ZnBeS2 [P-4m2, no. 115] / GGA-PBEsol / reciprocal of the direction-averaged inverse hole effective mass: 0.432 m0 / G_VRH: 46.59 GPa / Young's modulus E in the Hill approximation: 118.8 GPa / elastic stiffness constant C11: 157.6 GPa / elastic stiffness constant C12: 36.23 GPa